First-principles data

compound; space group; method; remark; energy of mixing ΔE_mix (reference states: KLi2AcAs2 and KLi2LaAs2, both in space group P-3m1) [meV atom⁻¹]
K2Li4LaAcAs4; C2/m; LDA (VWN); doubtful: it includes the strain energy of another functional's geometry; 3.341